DFT results

With r2SCAN meta-GGA, we obtain for LaAg₅In₂ (P2₁/m, No. 11) a unit cell volume (Z = 4) of 678.4 Å³ and a volume per atom of 21.20 Å³.

With r2SCAN meta-GGA, we obtain for Bi₃InO₇ (C222₁, No. 20) a unit cell volume of 636.7 Å³ and a number of atoms in the cell of 44.

Calculations on Ta₂Mo₃ (R3̄m, No. 166) with PBE+rVV10L yield a unit cell volume (hexagonal axes) of 248.4 Å³, a number of atoms in the cell of 15 and a volume per atom of 16.56 Å³.

Calculations on ZnAlSbTe (R3m, No. 160) with PET-OMat-S (machine-learned potential) yield a unit cell volume (hexagonal axes) of 358.8 Å³, a number of atoms in the cell of 12 and a volume per atom of 29.90 Å³.

With rev-vdW-DF2, we obtain for NbWSe₄ (Cm, No. 8) a unit cell volume (Z = 2) of 253.5 Å³ and a volume per atom of 21.12 Å³.

Calculations on Ho₂Fe₅SiC₂ (P4/mbm, No. 127) with DFT (PBE) yield a unit cell volume of 229.6 Å³ and a number of formula units Z of 2.

Calculations on C₁₆H₁₀HgN₄S₄ (C2, No. 5) with r2SCAN+D3(BJ) yield a unit cell volume of 860.3 Å³ and a number of formula units Z of 2.

With r2SCAN+rVV10, we obtain for Au₂Zn₃ (Cmcm, No. 63) a unit cell volume of 301.8 Å³ and a number of atoms in the cell of 20.

Calculations on Fe₅Co₃Pd₂ (P4/mmm, No. 123) with PET-OMat-S (machine-learned potential) yield a unit cell volume of 124.4 Å³ and a number of formula units Z of 1.

With RPBE, we obtain for AuNi₃Sn₄ (P2/m, No. 10) a unit cell volume (8 atoms) of 155.2 Å³.

With r2SCAN meta-GGA, we obtain for SrLaCu10 (Pmmm) a unit cell volume of 187.0 Å³, a number of atoms in the cell of 12 and a volume per atom of 15.58 Å³.

With r2SCAN+rVV10, we obtain for NaMnBi (P4/nmm, No. 129) a unit cell volume of 154.1 Å³, a number of atoms in the cell of 6 and a volume per atom of 25.69 Å³.

With r2SCAN meta-GGA, we obtain for SnWO4 (P21/c) a unit cell volume of 350.9 Å³ and a number of atoms in the cell of 24.

With r2SCAN meta-GGA, we obtain for Ba₂CuTe₄ (P4̄m2, No. 115) a unit cell volume of 231.1 Å³, a number of atoms in the cell of 7 and a volume per atom of 33.01 Å³.

With rVV10, we obtain for AgC₂S₂O₆F₆ (P1̄, No. 2) a unit cell volume of 234.1 Å³ and a number of formula units Z of 1.

With r2SCAN meta-GGA, we obtain for LuCuGa (P6₃/mmc, No. 194) a unit cell volume of 107.2 Å³, a number of formula units Z of 2 and a volume per atom of 17.87 Å³.

With r2SCAN+D4, we obtain for GeS (Cmcm, No. 63) a unit cell volume (8 atoms) of 193.5 Å³.

Calculations on CaP (P6̄m2, No. 187) with r2SCAN meta-GGA yield a unit cell volume of 97.47 Å³ and a number of formula units Z of 2.

Calculations on MgB₄ (Pnma, No. 62) with r2SCAN-L yield a unit cell volume of 177.2 Å³ and a number of atoms in the cell of 20.

With r2SCAN meta-GGA, we obtain for Ce₂Ni₂Rh₄B (I4/mmm, No. 139) a unit cell volume of 265.0 Å³ and a number of formula units Z of 2.

Calculations on Rh₇Al (Fm3̄m, No. 225) with PET-OMat-S (machine-learned potential) yield a unit cell volume of 446.8 Å³, a number of atoms in the cell of 32 and a volume per atom of 13.96 Å³.

Calculations on sphalerite-type CdSe with r2SCAN+rVV10 yield a unit cell volume (Z = 4) of 227.2 Å³.

Calculations on Be₂Si₂PAs₃ (C2, No. 5) with DFT (PBEsol) yield a unit cell volume of 291.4 Å³ and a number of atoms in the cell of 16.

Calculations on RaZn₂As₂ (I4/mmm, No. 139) with r2SCAN+rVV10 yield a unit cell volume (Z = 2) of 235.4 Å³.

With r2SCAN meta-GGA, we obtain for Mn₅Ga₆ (C2/m, No. 12) a unit cell volume (22 atoms) of 330.7 Å³ and a volume per atom of 15.03 Å³.

Calculations on Ta₇Mo (P4/mmm, No. 123) with r2SCAN meta-GGA yield a unit cell volume (Z = 1) of 141.9 Å³ and a volume per atom of 17.73 Å³.

With DFT (PBEsol), we obtain for ThPt₃Be (P4mm, No. 99) a unit cell volume of 84.15 Å³, a number of formula units Z of 1 and a volume per atom of 16.83 Å³.

Calculations on Li₃FeSe₂I₂ (Pmc2₁, No. 26) with r2SCAN+rVV10 yield a unit cell volume (16 atoms) of 425.3 Å³ and a volume per atom of 26.58 Å³.

With r2SCAN+rVV10, we obtain for Pb₄ZrTi₃O₁₂ (I4mm, No. 107) a unit cell volume of 522.8 Å³ and a number of atoms in the cell of 40.

Calculations on YZn₈Ti₇F₄₈ (R3̄, No. 148) with r2SCAN0 yield a unit cell volume (hexagonal axes) of 2534 Å³, a number of atoms in the cell of 192 and a volume per atom of 13.20 Å³.

With r2SCAN meta-GGA, we obtain for VRu₂B (P2₁/c, No. 14) a unit cell volume of 904.0 Å³, a number of formula units Z of 20 and a volume per atom of 11.30 Å³.

With MACE-MPA-0 (machine-learned potential), we obtain for Ag₅Cu₃ (P2/m, No. 10) a unit cell volume (8 atoms) of 126.7 Å³.